When SrCaBiBr (R3m) is calculated with r2SCAN, the volume is 35.6 Å³ per atom. When Pd3AuSb6Te2 (R-3) is calculated with r2SCAN, the mean Bader basin volume (Pd) is 19.5 Å³, the mean Bader basin volume (Au) is 23.6 Å³, the mean Bader basin volume (Sb) is 25.4 Å³ and the mean Bader basin volume (Te) is 27.0 Å³. When amorphous (HfO2)0.62(SiO2)0.38 is calculated with r2SCAN+rVV10 (remark: a learned potential made the glass), the density is 6.748 g/cm³, the Young's modulus is 101.951 GPa, the mean coordination of the cations is 5.433, the mean bond length is 1.975 Å and the formation energy is -3.403 eV/atom. When CaAu2Ge2 (I4/mmm) is calculated with r2SCAN, the density is 9.41 g/cm³. Experimentally, it has a density of 9.58 g/cm³ (ThCr2Si2 type, X-ray density, X-ray diffraction). When sulfur replacing nitrogen in alpha-NaFeO2-type SrHfN2 is calculated with r2SCAN with HSE06 band edges, the transition level above valence band (+1/0) is 1.19 eV and the transition level below conduction band (+1/0) is 0.00 eV. We ran r2SCAN+rVV10 on Cs2TiI4Cl2 (C2/m) and found that its formation energy is -1.60 eV per atom. We ran r2SCAN on MgAgGa (P-6m2) and found that its width of hyperbolic range is 0.00 eV and its mean interband ε2 from 800 to 2500 nm is 30. When CoNb3S6 (P6322) is calculated with r2SCAN, the compliances at 0 K (S11 + S12) is 3.99 1/TPa, the compliances at 0 K (S13) is -1.03 1/TPa and the compliances at 0 K (S33) is 8.57 1/TPa.